Simulation summary

Task: estimate the r2SCAN result for Ga2Pt2ScBa (space group No. 164).
Answer: mean Bader effective charge Q_B of Ba 1.30 e, mean Bader effective charge Q_B of Sc 1.65 e, mean Bader effective charge Q_B of Pt -1.59 e and mean Bader effective charge Q_B of Ga 0.11 e

Q: What does r2SCAN+rVV10 give for Au3Ag2Sr3 (space group No. 63)?
A: The ΔE_f is -0.6 eV atom⁻¹.

Q: What does r2SCAN give for Fe2MnGa (space group I4/mmm)?
A: The magnetic moment per atom is 0.0 μ_B/atom.

Q: What does HSE12 give for InAu2 (space group No. 63)?
A: The volume is 20 A^3/atom.

Q: What does r2SCAN with HSE06 band edges give for a N dopant on an O site in zinc(II) oxide (ZnO) (space group No. 186) (2b position, fractional coordinates 1/3, 2/3, 0.96) (remark: further charges may be stable)?
A: The free-to-bound emission linewidth at 300 K (hole capture in charge state -1) is 0.39 eV.

Q: What does r2SCAN+rVV10 give for HfIrCo4 (space group F-43m)?
A: The magnetic moment per atom is 1.2 μ_B/atom.

Q: What does r2SCAN give for Rh7Fe9 (space group No. 221) (remark: metallic, and in good metals electrons carry most of the heat)?
A: The ratio of bulk to shear moduli (K/G) is 2.19, the v_l is 5.94 km s⁻¹, the transverse wave speed c_T is 3.16 km s⁻¹, the average sound speed v_avg is 3.53 km s⁻¹, the θ_Debye is 445 K and the κ_min is 1.2 W m-1 K-1.

Q: What does r2SCAN give for RhPtO4 (space group No. 10)?
A: The Rh–O nearest-neighbor distance is 1.97 Å and the Pt–O nearest-neighbor distance is 1.98 Å.

Task: estimate the r2SCAN+rVV10 result for the orthorhombic Ag3Sn(021)/orthorhombic P(010) interface (remark: this method failed a lab check: work of separation).
Answer: ideal work of separation 0.66 J/m²

Q: What does r2SCAN+rVV10 give for NaCl-type cerium monotelluride?
A: The R(450 nm) is 13 %, the R(550 nm) is 20 %, the R(633 nm) is 45 % and the R(650 nm) is 49 %.

Task: estimate the time-dependent LDA result for OsCoS4 (space group No. 14).
Answer: main EELS peak energy (TDDFT) 24.6 eV

Task: estimate the MN12-L result for PdCsO6Cl (space group No. 149) (remark: doubtful).
Answer: orientationally averaged effective hole mass (harmonic average) 3.273 m_e

Task: estimate the PBEsol result for AgCuY2Sr2Se6 (space group No. 38).
Answer: static dielectric constant κ 17

Task: estimate the r2SCAN+rVV10 result for BiSc2Sb (space group No. 194).
Answer: Sb 5s orbital occupancy per atom 1.6, normalized first moment of the occupied Sb 5s projected density of states about E_F -9.54 eV, Sb 5p orbital occupancy per atom 4.1 and normalized first moment of the occupied Sb 5p projected density of states about E_F -2.69 eV

Q: What does r2SCAN+rVV10 with HSE06 band edges give for the cubic Mg2Ge(111)/hexagonal Si3N4(0001) heterojunction?
A: The valence band offset (Mg2Ge relative to Si3N4) is 1.82 eV and the conduction band offset (Mg2Ge relative to Si3N4) is -3.55 eV.

Q: What does PBE0 give for Hg4BeSe5 (space group No. 82) (+2% biaxial strain parallel to (001))?
A: The theoretical direct band gap is 1.083 eV.